Simulation summary

Within r2SCAN+D3(BJ), orthorhombic ZrSe₅ [No. 63] (-0.8% uniaxial strain along [001]) is found to have a distance from Zr to its farthest first-shell neighbor of 2.757 Å and an average strain perpendicular to the loading direction of 0.136 %.